Computed values

According to r2SCAN+rVV10 with independent particles and G0W0's gap, at long wavelengths, monoclinic YIn₃Cl₆ [P2₁] (gap: G0W0, wavelength: 589, thickness: 500) has an independent-particle refractive index in the long-wavelength limit of 1.96 and a static birefringence Δn (IPA) of 0.062.
At the r2SCAN+D4 level, monoclinic (HF)₄(ClF) [P2₁] shows a density ρ of 2.05 g/cm^3 and a signed distance to the hull of all other phases (positive above) of 20 meV/atom.
At the SevenNet-l3i5 (machine-learned potential) level, rhombohedral NaAsCO [R3m] shows an enthalpy of formation of -0.35 eV/atom.
According to r2SCAN, trigonal PbCdTi₂O₆ [P3̄] has a B_0 of 43 GPa.